Calculated properties

Formula & Space group & Case & Theory & Result \\
\hline
Fe3 Ge1 V2 & P6$_3$/mmc & - & DFT-r2SCAN & mean Bader basin volume V$_{Bader}$ of V 11.6 Å^3; mean Bader basin volume V$_{Bader}$ of Fe 12.8 Å^3; mean Bader basin volume V$_{Bader}$ of Ge 16.1 Å^3 \\
Bi1 Co1 O6 Te1 & P$\bar{3}$1c & gap: G0W0, wavelength: 365, period: 100, width: 30, height: 150 & r2SCAN with the gap of G0W0 from r2SCAN, with independent particles & n$_{film}$(365 nm) 2.64; imaginary refractive index k of the film at 365 nm 0.35 \\
B4 Hf1 O1 Sc2 & R$\bar{3}$m & (01$\bar{1}$8) surface & DFT-r2SCAN & work function φ 3.48 eV \\
Al1 Ca1 Li1 Mg1 S4 & Pc & - & DFT-PBEsol & maximum thickness-shear mode (TSM) coupling k² 48.8 %; maximum effective transverse piezoelectric coefficient e$_{31}$,f 3.00 C m⁻²; max. harvester FoM e$_{31}$,f²/ε 34.8 GPa \\
CaPtGaAl2 & I4mm & - & DFT-r2SCAN & mean Bader basin volume V$_{Bader}$ of Ca 13.9 Å^3; mean Bader basin volume V$_{Bader}$ of Pt 35.6 Å^3; mean Bader basin volume V$_{Bader}$ of Ga 27.1 Å^3; mean Bader basin volume V$_{Bader}$ of Al 9.7 Å^3 \\
Al1 Au4 Ga1 & Pmc2$_1$ & - & DFT-r2SCAN & computed band gap 0.00 eV \\
Co4 Mo1 Ta1 & F$\bar{4}$3m & - & DFT-r2SCAN & interband contribution to ε$_2$ at 3 eV 24; interband contribution to ε$_2$ at 5 eV 10 \\
Mg3InGa8 & P3m1 & - & DFT-r2SCAN & In 5s orbital occupancy per atom 1.3; occupied In 5s band center relative to the Fermi level -4.40 eV; In 5p orbital occupancy per atom 1.7; occupied In 5p band center relative to the Fermi level -4.16 eV; Ga 4s orbital occupancy per atom 1.2; occupied Ga 4s band center relative to the Fermi level -6.00 eV \\